{"formula": "bilayer MnSb2Te4", "xc": "r2SCAN+rVV10", "normal stiffness [GPa/nm]": 31.2, "shear stiffness [GPa/nm]": 15.1, "gap between the layers' outermost nuclei [Å]": 3.081}
{"formula": "2L-VSe2", "xc": "r2SCAN+rVV10", "normal stiffness [GPa/nm]": 62.2, "gap between the layers' outermost nuclei [Å]": 3.08}